Computed values

Formula; Symmetry; Theory; Result
TiBa₄N₄; P-1, no. 2; DFT-r2SCAN; volume of the conventional unit cell (18 atoms) 382.0 Å³
ScLu₃N₂O₃; Cm, no. 8; SevenNet-l3i5 (machine-learned potential); volume of the conventional unit cell (Z = 2) 256.7 Å³
Sn₄AgIr; P4/mmm, no. 123; r2SCAN+SOC; volume of the conventional unit cell (6 atoms) 140.1 Å³
Mn₂Ba₃O₆; I4/mmm, no. 139; r2SCAN+U; "volume of the conventional unit cell (22 atoms) 338.8 Å³; volume per atom 15.40 Å³"
CrTa₅; P-3m1, no. 164; HSE03; "volume of the conventional unit cell 102.4 Å³; number of atoms in the cell 6"
AlV₂Nb₂B₃; P6₃/mmc, no. 194; DFT-PBE; volume of the conventional unit cell (16 atoms) 202.4 Å³
hexagonal antiperovskite Ba₃NaN; -; DFT-PBEsol; volume of the conventional unit cell (10 atoms) 414.9 Å³
Al₄₄GaThSi₁₄; P4/m, no. 83; DFT-r2SCAN; "volume of the conventional unit cell 949.2 Å³; number of atoms in the cell 60"
Nb4B2SnGe; P-6m2; PET-MAD-S 1.6 (machine-learned potential); "volume of the conventional unit cell 125.1 Å³; number of atoms in the cell 8"
AlLaSn; P63/mmc; OFR2; "volume of the conventional unit cell 156.6 Å³; number of formula units Z 2"
LaPdAuAg; R3m; DFT-PBEsol; volume of the conventional unit cell (hexagonal axes, 12 atoms) 257.9 Å³
RbCsH₂Br₄; I422, no. 97; SCAN+rVV10; "volume of the conventional unit cell 506.8 Å³; number of formula units Z 2"
SnPN3; Amm2; PBE+D3(BJ); "volume of the conventional unit cell 138.0 Å³; number of atoms in the cell 10; volume per atom 13.80 Å³"
InZnNO; Pmc2₁, no. 26; DFT-PBEsol; "volume of the conventional unit cell (Z = 2) 110.3 Å³; volume per atom 13.79 Å³"
MoSi2-type Au2Al; I4/mmm; DFT-HSE06; "volume of the conventional unit cell 98.46 Å³; number of atoms in the cell 6"
Cu₃YLa₂O₆; C2/m, no. 12; DFT-r2SCAN; "volume of the conventional unit cell 411.0 Å³; number of formula units Z 2"
NaBrF₂; P6₃/mmc, no. 194; PET-MAD-S 1.6 (machine-learned potential); "volume of the conventional unit cell 145.3 Å³; number of atoms in the cell 8"
tetragonal TiPbO₃; P4mm, no. 99; MACE-MPA-0 (machine-learned potential); "volume of the conventional unit cell 72.19 Å³; number of atoms in the cell 5; volume per atom 14.44 Å³"
KCrSe₂O₈; C2/m, no. 12; DFT-r2SCAN; "volume of the conventional unit cell 350.9 Å³; number of formula units Z 2"
LaYBiI2; P3m1; r2SCAN+rVV10; "volume of the conventional unit cell 188.0 Å³; number of formula units Z 1"
Mn₂NH; R-3m, no. 166; DFT-r2SCAN; volume of the conventional unit cell (hexagonal axes, 12 atoms) 104.5 Å³
Rb2AgIrBr6; Fm-3m; DFT-r2SCAN; "volume of the conventional unit cell 1200 Å³; number of formula units Z 4"
V2H; C222; DFT-PBEsol; "volume of the conventional unit cell 56.94 Å³; number of formula units Z 2"
SnMnK₂Cl₆; P-1, no. 2; r2SCAN+U+rVV10; volume of the conventional unit cell (10 atoms) 276.4 Å³